Simulation summary

| Formula | Space group | System | Method | Remark | Result |
|---|---|---|---|---|---|
| Fe2Ge | Pnma | - | DFT-r2SCAN | - | elastic tensor component C11 115 GPa; elastic tensor component C12 85.2 GPa; elastic tensor component C13 110 GPa; elastic tensor component C22 143 GPa; elastic tensor component C23 105 GPa; elastic tensor component C33 198 GPa |
| AlP(100) [F-43m]/ZnO(11-20) [P63mc] heterojunction | - | - | r²SCAN+rVV10 with HSE06 band edges | - | band offset VBM(film) − VBM(substrate) 1.49 eV; band offset CBM(film) − CBM(substrate) 1.23 eV |
| Zr4Ti3VAs4 | C2/m | - | DFT-r2SCAN | - | mean density of states in a window of roughly ±0.4 eV centred on EF 0.512 states/eV per atom; ω_max(Γ) of the simulation cell 347.9 cm-1; excess enthalpy over a mechanical mixture of I4/mmm ZrTiAs and I4/mmm ZrVAs -4.399 meV/atom |
| trigonal OsNb2 | No. 164 | - | DFT (LDA) | - | mean density of states in a window of roughly ±0.2 eV centred on EF 0.454 states/eV per atom |
| ZnAs2O4 | P21/c | Se on As's site, site 4e at 0.49 0.72 0.91, in the growth that favours it most | r²SCAN+rVV10 with HSE06 band edges | further charges may be stable | defect formation energy ΔHD,q (q = +1, EF = EV) -0.50 eV; defect formation energy ΔHD,q (q = 0, EF = EV) 2.33 eV; defect formation energy ΔHD,q (q = -1, EF = EV) 5.09 eV |
| cubic InF3 | No. 221 | conduction electrons | r²SCAN+SOC | - | thermopower at room temperature for a doping level of 1e+18 cm⁻³ -387 μV K⁻¹; thermopower at room temperature for a doping level of 1e+19 cm⁻³ -197 μV K⁻¹; thermopower at room temperature for a doping level of 1e+20 cm⁻³ -60 μV K⁻¹ |
| orthorhombic AuYSrSe3 | No. 62 | selenium-site vacancy (V_Se), Wyckoff 4c, x = 0.24, y = 0.25, z = 0.34 | r²SCAN+rVV10 with HSE06 band edges | further charges may be stable | 300 K emission peak width (FWHM) for capture of a VBM hole by the -2 charge state 0.35 eV |
| rhombohedral IrY6O12 | No. 148 | - | r²SCANh | - | computed minimum direct band gap 2.01 eV; bandgap calculated with spin–orbit coupling (SOC) 1.82 eV; crystallographic density Dx 5.98 g/cm^3; energy relative to the most stable decomposition products -16 meV/atom |